DFT results

formula, space group, system, theory, remark, result, expt.
Ag4AuZn10, "C2/m, No. 12", -, r2SCAN, -, optical absorption per unit volume of a small spherical particle in water between 400 and 700 nm 14 μm²/μm³; optical absorption per unit volume of a small spherical particle in water between 700 and 1350 nm 1.6 μm²/μm³, -
BaLaCuO2(BO3), "P4bm, No. 100", -, "r2SCAN, quasi-harmonic to first order", -, "mean linear thermal expansion coefficient at 300 K from r2SCAN 12.2 10⁻⁶/K; mean αL (r²SCAN, 300–1000 K) 13.4 10⁻⁶/K; mode-averaged Grüneisen parameter at 300 K calculated with the r²SCAN functional 1.66; αV BT (300 K, r²SCAN) 4.02 MPa/K", -
strontium pyrotantalate (010) surface, "Cmc21, No. 36", terminated by Sr over O, r2SCAN, -, surface formation energy 0.6 J m⁻², -
RbBe2P3O10, C2/c, -, r2SCAN, -, mean atoms-in-molecules (AIM) basin volume for Rb 27.3 Å^3; mean atoms-in-molecules (AIM) basin volume for Be 1.4 Å^3; mean atoms-in-molecules (AIM) basin volume for P 2.8 Å^3; mean atoms-in-molecules (AIM) basin volume for O 16.9 Å^3, -
C8H8FNO, "Cc, No. 9", -, r2SCAN+rVV10, -, unsigned quadrupole coupling constant (QCC) of N 3.02 MHz; N NQR frequency ν_NQR (highest line) 2.67 MHz; F-site Vzz 27.2 ×10²¹ V/m²; η of the EFG at F 0.15, -
CsAmTe4, "P4/nbm, No. 125", -, r2SCAN+rVV10, -, Cs-site Vzz -6.62 ×10²¹ V/m²; η of the EFG at Cs 0.05; unsigned quadrupole coupling constant (QCC) of Cs 0.549 MHz; Cs NQR frequency ν_NQR (highest line) 0.118 MHz; Te-site Vzz 66.3 ×10²¹ V/m²; η of the EFG at Te 0.46, -
Hf8Cd2Al2N5, "P3m1, No. 156", -, r2SCAN, -, magnetic moment 0.0 μ_B/atom, -
silicon monoselenide, "Imma, No. 74", -, r2SCAN+rVV10, -, mean atoms-in-molecules (AIM) basin volume for Si 14.5 Å^3; mean atoms-in-molecules (AIM) basin volume for Se 37.4 Å^3, -
TmNiC2, Amm2, -, r2SCAN, -, minimum C–C interatomic distance 1.37 Å; minimum nickel–carbon bond distance d_min 1.91 Å; minimum thulium–carbon bond distance d_min 2.58 Å, -
calcite-type iron(III) borate, -, -, HSE06, -, highest Fe on-site moment magnitude within atom-centered spheres 4.10 μ_B, "ordered moment 4.7 μB (for Fe, 77 K)"
La5MgCo2, Immm, -, r2SCAN, -, Mg-site Vzz 0.80 ×10²¹ V/m²; η of the EFG at Mg 0.85; unsigned quadrupole coupling constant (QCC) of Mg 3.83 MHz; Mg NQR frequency ν_NQR (highest line) 1.04 MHz; Co-site Vzz 1.93 ×10²¹ V/m²; η of the EFG at Co 0.02, -
GaSiPS, "P3m1, No. 156", -, r2SCAN+rVV10, -, formation energy relative to the convex hull 86 meV atom⁻¹; cohesive energy (E_coh) 4.07 eV/atom; mass density 3.14 g cm⁻³, -
Ba2Ir3ZnSn4, "P-4m2, No. 115", -, r2SCAN, -, atomic volume 24 Å³/atom, -
C11H15AgCl2N2O2, P1, -, LDA, doubtful: it includes the strain energy of another functional's geometry, formation enthalpy -0.3 eV/atom, -
Mg2Mn3O8, "R-3m, No. 166", -, HSE06, -, highest Mn on-site moment magnitude within atom-centered spheres 2.65 μ_B, -
CdSiN2, "Pna21, No. 33", -, HSE06, -, electronic contribution to the dielectric constant 5.02; index of refraction 2.24; birefringence 0.071; sub-bandgap reflectance 0.147; clamped-ion polarisability 6.48 Å³ per formula unit, -
Na2MgHf(PO4)2(SO4), Cc, -, PBE0, -, electronic contribution to the dielectric constant 2.46; min. optical phonon freq. (Γ point) 40 1/cm; frequency of the highest optical mode at the Γ point (LO–TO splitting included) 1319 1/cm, -
Y3ScO6, "Ia-3, No. 206", -, r2SCAN, without LO-TO splitting, maximum zone-center phonon frequency (no LO-TO splitting) 604 1/cm, -
Zr3Be2B4, "C2/m, No. 12", -, r2SCAN, -, formation enthalpy -0.8 eV/atom, -
LiScPb2O6, R3, +0.8% uniaxial strain along [11-20], r2SCAN, -, lowest ω_opt(Γ) (< 0 if imaginary) 121.8 1/cm; average electronic part of the relative permittivity 5.590; direction-averaged n(0) 2.364, -
C12H16O2, P-1, -, r2SCAN+rVV10, -, rigidity modulus 7.4 GPa; modulus of elasticity 18.3 GPa; ν 0.24; mass density 1.35 g cm⁻³; bulk modulus of elasticity 11.4 GPa; universal elastic anisotropy (AU) 1.1, -
Hf3AuGa3, "C2/m, No. 12", -, r2SCAN, -, DOS at EF 0.60 per eV per atom, -
Ca2Au2SeTeF2, P4mm, on the lattice of Ca2Ag2SeTeF2, r2SCAN, -, lowest ω_opt(Γ) (< 0 if imaginary) -67.82 1/cm, -
Hf2Sn, "Cmmm, No. 65", biaxially strained by +1% in the (100) plane, PBEsol, -, density of states within about 0.2 eV of the Fermi energy 0.675 states/eV per atom; E_strained − E_unstrained 1.829 meV atom⁻¹; avg. in-plane stress (+ = tension) 1.320 GPa, -